Calculated properties

According to r²SCAN+rVV10 with HSE06 band edges, a cubic MgO(100)/cubic PbS(100) heterostructure, coincidence cell 2 has a valence band offset ΔE_v (positive if lower in PbS) of -2.23 eV and a conduction band offset ΔE_c (positive if lower in PbS) of 4.02 eV.